At the r2SCAN+rVV10 level, Tl3BiO3 in P2_1/m, No. 11 shows an electron mass parallel to the b-axis of 0.16 m₀, a me* (15° from [101]) of 0.28 m₀ and a me* (23° from [10−1]) of 0.64 m₀.